First-principles data

| Formula | Symmetry | Functional | S11 + S12 at 0 K [1/TPa] | Elastic compliance constant s13 at T = 0 K [1/TPa] | Elastic compliance constant s33 at T = 0 K [1/TPa] |
|---|---|---|---|---|---|
| LaPtGe | I41md | r²SCAN | 7.92 | -4.01 | 9.66 |
| 3R-AgInO2 | - | r²SCAN | 4.82 | -1.28 | 3.85 |